Computed values

According to r2SCAN+U, AlWO4 in Cmmm (temperature: 300) (remark: without scattering by spins) has a lattice thermal conductivity in its best direction at 300 K by the Boltzmann equation in r2SCAN+U of 22.60 W/(m K), a mean lattice thermal conductivity with one isotope of each element at 300 K by the Boltzmann equation in r2SCAN+U of 19.18 W/(m K), a lattice thermal conductivity along a at 300 K by the Boltzmann equation in r2SCAN+U of 22.60 W/(m K), a lattice thermal conductivity along b at 300 K by the Boltzmann equation in r2SCAN+U of 17.66 W/(m K) and a lattice thermal conductivity along c at 300 K by the Boltzmann equation in r2SCAN+U of 16.84 W/(m K).